First-principles data

| formula | symmetry | functional | remark | result |
|---|---|---|---|---|
| F3Sb | Cmc21, no. 36 | r2SCAN | - | unit-cell volume (16 atoms) 271.4 Å³ |
| FePtNi2 | R-3m | EAM (force field) | - | unit-cell volume (hexagonal axes, 12 atoms) 143.4 Å³ |
| 1T-TaTe2 | P-3m1, no. 164 | r2SCAN+rVV10 | - | unit cell volume 81.99 Å³; number of atoms in the cell 3 |
| F3La | P63cm, no. 185 | r2SCAN | - | volume of the unit cell (24 atoms) 328.1 Å³ |
| RbTl2GaF6 | P21/c | r2SCAN | - | volume of the conventional unit cell 365.0 Å³; number of formula units Z 2 |
| WC-type BRu | - | PBEsol | - | conventional cell volume 19.84 Å³; number of atoms in the cell 2; volume per atom 9.920 Å³ |
| GeTeTi | P4/nmm, no. 129 | r2SCAN | - | volume of the conventional unit cell (6 atoms) 130.4 Å³ |
| Cl2F2Th | C2/m, no. 12 | r2SCAN | - | unit-cell volume 2212 Å³; number of atoms in the cell 100; volume per atom 22.12 Å³ |
| CoIrRhS4 | Imma, no. 74 | r2SCAN+rVV10 | - | unit cell volume (Z = 4) 471.8 Å³ |
| Heusler Ru2SnTi | - | vdW-DF2 | - | unit cell volume 266.9 Å³; number of atoms in the cell 16; volume per atom 16.68 Å³ |
| hcp Cd | P63/mmc, no. 194 | PET-OMat-S (machine-learned potential) | doubtful: it relaxed to a cell whose proportions differ from the given one's by over 8% | volume of the unit cell 45.34 Å³; number of atoms in the cell 2; volume per atom 22.67 Å³ |
| Fe2NbV5 | I4/mmm, no. 139 | MACE-MPA-0 (machine-learned potential) | - | conventional cell volume 215.6 Å³; number of formula units Z 2 |
| Au5La2Sn3 | P-4m2, no. 115 | r2SCAN | - | unit cell volume 238.0 Å³; number of formula units Z 1 |
| C11b AlCr2 | - | HSE06 | - | unit cell volume 73.20 Å³; number of atoms in the cell 6 |
| Cd2SeTe | R3m, no. 160 | bond-order (force field) | - | unit cell volume (hexagonal axes) 367.9 Å³; number of atoms in the cell 12 |
| CHf3N2Ti3 | P31m, no. 157 | PET-OMat-S (machine-learned potential) | - | unit-cell volume (Z = 1) 129.2 Å³ |
| F3LiMg | R-3, no. 148 | PBE0 | - | volume of the unit cell (hexagonal axes) 306.0 Å³; number of atoms in the cell 30; volume per atom 10.20 Å³ |
| Ag2MnSe3 | C2/c | r2SCAN | - | conventional cell volume (Z = 4) 525.4 Å³ |
| HgSeTe2Zn2 | C222, no. 21 | r2SCAN | - | volume of the unit cell 311.0 Å³; number of formula units Z 2 |
| BaP3 | P21/c | r2SCAN+rVV10 | - | unit cell volume (Z = 4) 399.4 Å³ |
| AlNi2Ta | P4/mmm, no. 123 | HSEsol | - | cell volume 50.08 Å³; number of atoms in the cell 4 |
| Ga2AsP | Cm | r2SCAN | - | volume of the unit cell 343.3 Å³; number of atoms in the cell 16 |
| 2H-SeZn | - | r2SCAN | - | cell volume V 91.03 Å³; number of atoms in the cell 4 |
| fluorite-type Al2Pt | Fm-3m, no. 225 | HSE06 | - | volume of the unit cell 205.6 Å³; number of formula units Z 4 |
| CuPbY | P63/mmc, no. 194 | PBEsol | - | conventional cell volume (6 atoms) 130.8 Å³; volume per atom 21.81 Å³ |
| AlIn3 | Pm-3m, no. 221 | PET-OMAD-S (machine-learned potential) | - | unit cell volume (4 atoms) 93.96 Å³; volume per atom 23.49 Å³ |
| AgBi2S5Sb | Cmc21, no. 36 | r2SCAN+rVV10 | - | cell volume V (36 atoms) 880.6 Å³ |
| SrMnF6 | R-3m | PBEsol | - | unit cell volume (hexagonal axes) 295.7 Å³; number of formula units Z 3 |
| CrF4Sr | I4/mcm, no. 140 | r2SCAN+U+rVV10 | - | volume of the conventional unit cell (24 atoms) 346.6 Å³; volume per atom 14.44 Å³ |
| BaSc2Te4 | Pnma, no. 62 | r2SCAN | - | unit-cell volume 908.3 Å³; number of atoms in the cell 28 |
| H2NNa | Cm, no. 8 | HSE06 | - | conventional cell volume 78.95 Å³; number of atoms in the cell 8 |
| HfSnTi4 | P6/mmm, no. 191 | r2SCAN | - | cell volume (Z = 1) 111.5 Å³; volume per atom 18.58 Å³ |